Calculated properties

- GaMoO4F [P4/nmm], at 12 GPa: HSE12s calculated bandgap energy 5.05 eV
- InPbNaF₆ [#102]: DFT (r2SCAN) energy above hull (E_hull) 33 meV per atom, cohesive energy (E_coh) 4.05 eV/atom, crystal density 5.18 g cm⁻³, ΔE_f with SOC -2.718 eV/atom
- RuMoTaTi [#99]: DFT-PBEsol room-temperature resistivity 12.3 micro-ohm cm
- ZnCl₂ [#14]: r2SCAN+rVV10 m*_h,b 3.0 m0, m* of holes at 19° from the a-axis 3.1 m0, valence-band hole effective mass at an angle of 19° to the reciprocal axis c* 3.3 m0
- VNbZnO₆ [#8], -1% [100] uniaxial strain: hybrid DFT (HSE06) calculated lowest direct bandgap 4.058 eV, elastic strain energy 0.534 meV per atom, σ_uniaxial (tensile > 0) -1.222 GPa
- PbNa₄Si₂Te₆ [#5]: r2SCAN+rVV10 energy above hull (E_hull) 0.0 meV per atom, cohesive energy (E_coh) 3.19 eV/atom, crystal density 4.69 g cm⁻³, ΔE_f with SOC -0.686 eV/atom
- TiZrHf₂O₈ [#35], (001) in-plane biaxial strain of +2.4%: DFT (r2SCAN) length of lattice vector a 6.916 Å, cell parameter along the b axis 6.939 Å, c-axis length 6.249 Å, crystal density 6.912 g cm⁻³, average nearest-neighbour interatomic distance 2.036 Å, shortest Hf–neighbor distance in the first coordination shell 2.078 Å
- Au₃Ca₂Sb [#25]: DFT (r2SCAN) optical dielectric constant (real part, 633 nm) -0.07, imaginary part of the dielectric function at 633 nm 14
- LiAl₂O₆H₆Br layered double hydroxide: r2SCAN+rVV10 mean Bader atomic volume of lithium 2.9 Å3, mean Bader atomic volume of aluminum 3.1 Å3, mean Bader atomic volume of oxygen 14.9 Å3, mean Bader atomic volume of hydrogen 2.7 Å3, mean Bader atomic volume of bromine 45.4 Å3
- TaZn2Al [P4/mmm], (221) surface: DFT (r2SCAN) surface energy per unit area 2.07 J/m²
- IrPdZnGa [F-43m]: DFT (r2SCAN) shortest Ir–Ga distance 2.62 Å, shortest Ir–Zn distance 2.62 Å, shortest Pd–Zn distance 2.62 Å
- UYLiS₄ [#74]: r2SCAN+rVV10 total magnetic moment per atom 0.29 Bohr magnetons per atom
- CsEuSe₂O₈ [#148]: DFT (r2SCAN) Cs 5p orbital occupancy per atom 6.0, occupied Cs 5p band center relative to the valence band maximum -5.37 eV, Eu 5d orbital occupancy per atom 1.1, occupied Eu 5d band center relative to the valence band maximum -3.21 eV, Eu 4f orbital occupancy per atom 6.2, occupied Eu 4f band center relative to the valence band maximum -0.74 eV
- VIr3 [Pm-3m], +3% uniaxial strain along [001]: optB88-vdW (remark: doubtful) elastic strain energy 15.12 meV per atom
- MoBaO₄ [#141], CB electrons: r2SCAN + SOC S at carrier concentration 1e+18 cm⁻³ and T = 600 K -601 uV/K, S at carrier concentration 1e+19 cm⁻³ and T = 600 K -403 uV/K, S at carrier concentration 1e+20 cm⁻³ and T = 600 K -213 uV/K, S at carrier concentration 1e+21 cm⁻³ and T = 600 K -68 uV/K
- CuBa₃Te₂O₉ [#164]: DFT (r2SCAN) DOS at E_F with SOC 0.09 per eV per atom
- Au₅Ag₂Cu [#139]: DFT (r2SCAN) compression modulus 140 GPa
- C₁₄H₉Cl₂N [#2]: r2SCAN+rVV10 mean Bader atomic volume of carbon 9.7 Å3, mean Bader atomic volume of hydrogen 6.5 Å3, mean Bader atomic volume of nitrogen 15.7 Å3, mean Bader atomic volume of chlorine 31.0 Å3
- Bi₁₅YO₂₄ [#6]: a search for surface states (r2SCAN) (remark: may differ on a face or cut of like energy; a learned potential puts a cut that couldn't be used 0.12 J/m² lower; the crystal distorts in a learned potential) calculated band gap narrowing due to unoccupied surface states 0.00 eV, calculated extension of filled surface states into the gap from the valence band edge 0.13 eV, calculated total in-gap energy width of surface states 0.13 eV
- CuPtLa₂ [#38]: DFT (r2SCAN) N(E_F) 0.95 per eV per atom
- ScNi2IrB [P4/mmm]: DFT (r2SCAN) optical dielectric constant (real part, 633 nm) 7.3, imaginary part of the dielectric function at 633 nm 23
- Co2Ga2Ge [P-3m1], +1% biaxial strain in the (0001) plane: BLYP density of states within about 0.2 eV of the Fermi energy 0.676 states/eV per atom
- AgTaCl6 [R-3]: DFT (r2SCAN) calculated bandgap energy 2.25 eV
- GaHf₄Ge [#124], spin-orbit: if heavy: the bands' velocities (r2SCAN, with PBEsol's spin-orbit correction) r2SCAN plasma energy including any spin-orbit correction 3.50 eV